Calculated properties

Within PET-OMAD-S (machine-learned potential), SiGe (P4322) is found to have a cell volume V of 169.9 Å³, a number of atoms in the cell of 8 and a volume per atom of 21.24 Å³.
Within DFT-r2SCAN, La2TaNbO8 (P2) is found to have a cell volume V of 165.4 Å³, a number of formula units Z of 1 and a volume per atom of 13.78 Å³.
Within DFT-PBEsol, KRbMgZn₂Se₄ (#8) is found to have a conventional cell volume of 452.4 Å³ and a number of atoms in the cell of 18.
CaPtP (#194) was studied in r2SCAN+SOC, where its unit cell volume (6 atoms) equals 119.6 Å³.
Within rVV10, MgTiPd₂ (#225) is found to have a unit cell volume (16 atoms) of 259.8 Å³.
Within r2SCAN+D3, cubic diamond (carbon) is found to have a conventional cell volume of 44.88 Å³, a number of atoms in the cell of 8 and a volume per atom of 5.610 Å³.
Ag₃CoCl₈ (#148) was studied in r2SCAN+U, where its unit cell volume (hexagonal axes) equals 912.2 Å³ and its number of atoms in the cell equals 36.
Within DFT-r2SCAN, LaAu₂GaSn (#129) is found to have a unit cell volume (10 atoms) of 225.3 Å³.